Simulation summary

CoNbNiSi glass (atomic ratio Co:Nb:Ni:Si = 50:20:15:15) by r²SCAN (remark: a learned potential made the glass; some cells are partly ordered) -> harmonic specific heat at 500 K 0.394 J g⁻¹ K⁻¹, harmonic specific heat at 600 K 0.398 J g⁻¹ K⁻¹
Si–Ca–Zr–B–O glass (19.9 at.% Si, 7.2 at.% Ca, 6.2 at.% Zr, 2.9 at.% B and 63.8 at.% O) by r²SCAN+rVV10 (remark: a learned potential made the glass) -> harmonic specific heat at 500 K 0.826 J g⁻¹ K⁻¹, harmonic specific heat at 600 K 0.872 J g⁻¹ K⁻¹
Al–Si–Y–O–N glass (13.9 at.% Al, 13.2 at.% Si, 11.6 at.% Y, 54.5 at.% O and 6.7 at.% N) by r²SCAN+rVV10 (remark: a learned potential made the glass) -> harmonic specific heat at 500 K 0.758 J g⁻¹ K⁻¹, harmonic specific heat at 600 K 0.797 J g⁻¹ K⁻¹
Ta–Ti–La–O glass (15.9 at.% Ta, 9.5 at.% Ti, 6.3 at.% La and 68.3 at.% O) by r²SCAN+rVV10 (remark: a learned potential made the glass) -> harmonic specific heat at 500 K 0.417 J g⁻¹ K⁻¹, harmonic specific heat at 600 K 0.432 J g⁻¹ K⁻¹
Sn–Hf–Al–O glass (19.3 at.% Sn, 7.9 at.% Hf, 7.3 at.% Al and 65.5 at.% O) by r²SCAN+rVV10 (remark: a learned potential made the glass) -> harmonic specific heat at 500 K 0.443 J g⁻¹ K⁻¹, harmonic specific heat at 600 K 0.459 J g⁻¹ K⁻¹
Si–Zr–Al–O glass (22.9 at.% Si, 6.2 at.% Zr, 5.1 at.% Al and 65.8 at.% O) by r²SCAN+rVV10 (remark: a learned potential made the glass) -> harmonic specific heat at 500 K 0.840 J g⁻¹ K⁻¹, harmonic specific heat at 600 K 0.890 J g⁻¹ K⁻¹
amorphous Ta74Hf26 oxide by r²SCAN+rVV10 (remark: a learned potential made the glass) -> harmonic specific heat at 500 K 0.339 J g⁻¹ K⁻¹, harmonic specific heat at 600 K 0.352 J g⁻¹ K⁻¹
Al–Sr–O glass (38.4 at.% Al, 2 at.% Sr and 59.6 at.% O) by r²SCAN+rVV10 (remark: a learned potential made the glass) -> harmonic specific heat at 100 K 0.217 J g⁻¹ K⁻¹, harmonic specific heat at 150 K 0.382 J g⁻¹ K⁻¹, harmonic specific heat at 200 K 0.529 J g⁻¹ K⁻¹, harmonic specific heat at 250 K 0.652 J g⁻¹ K⁻¹, harmonic specific heat at 300 K 0.748 J g⁻¹ K⁻¹, harmonic specific heat at 400 K 0.881 J g⁻¹ K⁻¹
Si–B–Mg–O–N glass (32.5 at.% Si, 5.3 at.% B, 3.3 at.% Mg, 24.1 at.% O and 34.7 at.% N) by r²SCAN+rVV10 (remark: a learned potential made the glass) -> harmonic specific heat at 500 K 0.997 J g⁻¹ K⁻¹, harmonic specific heat at 600 K 1.07 J g⁻¹ K⁻¹
amorphous Hf80Mg12Sr8 oxynitride with 6% N by r²SCAN+rVV10 (remark: a learned potential made the glass) -> harmonic specific heat at 100 K 0.124 J g⁻¹ K⁻¹, harmonic specific heat at 150 K 0.183 J g⁻¹ K⁻¹, harmonic specific heat at 200 K 0.230 J g⁻¹ K⁻¹, harmonic specific heat at 250 K 0.264 J g⁻¹ K⁻¹, harmonic specific heat at 300 K 0.290 J g⁻¹ K⁻¹, harmonic specific heat at 400 K 0.322 J g⁻¹ K⁻¹
AsTeSe glass (atomic ratio As:Te:Se = 38:26:36) by r²SCAN+rVV10 (remark: a learned potential made the glass) -> harmonic specific heat at 500 K 0.272 J g⁻¹ K⁻¹, harmonic specific heat at 600 K 0.274 J g⁻¹ K⁻¹
amorphous La81Al19 oxide by r²SCAN+rVV10 (remark: a learned potential made the glass) -> harmonic specific heat at 500 K 0.407 J g⁻¹ K⁻¹, harmonic specific heat at 600 K 0.416 J g⁻¹ K⁻¹
amorphous Ge5Se50Te45 by r²SCAN+rVV10 (remark: a learned potential made the glass) -> harmonic specific heat at 100 K 0.195 J g⁻¹ K⁻¹, harmonic specific heat at 150 K 0.219 J g⁻¹ K⁻¹, harmonic specific heat at 200 K 0.231 J g⁻¹ K⁻¹, harmonic specific heat at 250 K 0.236 J g⁻¹ K⁻¹, harmonic specific heat at 300 K 0.240 J g⁻¹ K⁻¹, harmonic specific heat at 400 K 0.243 J g⁻¹ K⁻¹
In–Ga–Zn–Si–O glass (22.3 at.% In, 6.9 at.% Ga, 6.9 at.% Zn, 4.5 at.% Si and 59.5 at.% O) by r²SCAN+rVV10 (remark: a learned potential made the glass) -> harmonic specific heat at 500 K 0.487 J g⁻¹ K⁻¹, harmonic specific heat at 600 K 0.503 J g⁻¹ K⁻¹
GeTeSe glass (atomic ratio Ge:Te:Se = 26:36:38) by r²SCAN+rVV10 (remark: a learned potential made the glass) -> harmonic specific heat at 500 K 0.259 J g⁻¹ K⁻¹, harmonic specific heat at 600 K 0.260 J g⁻¹ K⁻¹
amorphous Si44Ta32Zr24 oxide by r²SCAN+rVV10 (remark: a learned potential made the glass) -> harmonic specific heat at 500 K 0.523 J g⁻¹ K⁻¹, harmonic specific heat at 600 K 0.548 J g⁻¹ K⁻¹
MnBP glass (atomic ratio Mn:B:P = 60:31:9) by r²SCAN (remark: a learned potential made the glass) -> harmonic specific heat at 500 K 0.587 J g⁻¹ K⁻¹, harmonic specific heat at 600 K 0.601 J g⁻¹ K⁻¹
Si–Ca–O–N glass (33.6 at.% Si, 2.5 at.% Ca, 52.4 at.% O and 11.5 at.% N) by r²SCAN+rVV10 (remark: a learned potential made the glass) -> harmonic specific heat at 500 K 0.956 J g⁻¹ K⁻¹, harmonic specific heat at 600 K 1.02 J g⁻¹ K⁻¹
amorphous HfO2 by r²SCAN+rVV10 (remark: a learned potential made the glass) -> harmonic specific heat at 100 K 0.114 J g⁻¹ K⁻¹, harmonic specific heat at 150 K 0.169 J g⁻¹ K⁻¹, harmonic specific heat at 200 K 0.213 J g⁻¹ K⁻¹, harmonic specific heat at 250 K 0.245 J g⁻¹ K⁻¹, harmonic specific heat at 300 K 0.269 J g⁻¹ K⁻¹, harmonic specific heat at 400 K 0.300 J g⁻¹ K⁻¹
Si–Al–B–Zn–O glass (18.1 at.% Si, 8.1 at.% Al, 7.8 at.% B, 3 at.% Zn and 63 at.% O) by r²SCAN+rVV10 (remark: a learned potential made the glass) -> harmonic specific heat at 100 K 0.275 J g⁻¹ K⁻¹, harmonic specific heat at 150 K 0.422 J g⁻¹ K⁻¹, harmonic specific heat at 200 K 0.547 J g⁻¹ K⁻¹, harmonic specific heat at 250 K 0.652 J g⁻¹ K⁻¹, harmonic specific heat at 300 K 0.740 J g⁻¹ K⁻¹, harmonic specific heat at 400 K 0.875 J g⁻¹ K⁻¹
NiYSi glass (atomic ratio Ni:Y:Si = 56:36:8) by r²SCAN (remark: a learned potential made the glass) -> harmonic specific heat at 500 K 0.364 J g⁻¹ K⁻¹, harmonic specific heat at 600 K 0.366 J g⁻¹ K⁻¹
Zr–Ti–O glass (23.3 at.% Zr, 10 at.% Ti and 66.7 at.% O) by r²SCAN+rVV10 (remark: a learned potential made the glass) -> harmonic specific heat at 500 K 0.604 J g⁻¹ K⁻¹, harmonic specific heat at 600 K 0.625 J g⁻¹ K⁻¹
Si–Al–Zr–O–N glass (26.8 at.% Si, 6.1 at.% Al, 5.4 at.% Zr, 38.3 at.% O and 23.5 at.% N) by r²SCAN+rVV10 (remark: a learned potential made the glass) -> harmonic specific heat at 100 K 0.202 J g⁻¹ K⁻¹, harmonic specific heat at 150 K 0.339 J g⁻¹ K⁻¹, harmonic specific heat at 200 K 0.459 J g⁻¹ K⁻¹, harmonic specific heat at 250 K 0.560 J g⁻¹ K⁻¹, harmonic specific heat at 300 K 0.643 J g⁻¹ K⁻¹, harmonic specific heat at 400 K 0.767 J g⁻¹ K⁻¹
GeTeSe glass (atomic ratio Ge:Te:Se = 39:33:28) by r²SCAN+rVV10 (remark: a learned potential made the glass) -> harmonic specific heat at 100 K 0.199 J g⁻¹ K⁻¹, harmonic specific heat at 150 K 0.231 J g⁻¹ K⁻¹, harmonic specific heat at 200 K 0.246 J g⁻¹ K⁻¹, harmonic specific heat at 250 K 0.254 J g⁻¹ K⁻¹, harmonic specific heat at 300 K 0.258 J g⁻¹ K⁻¹, harmonic specific heat at 400 K 0.263 J g⁻¹ K⁻¹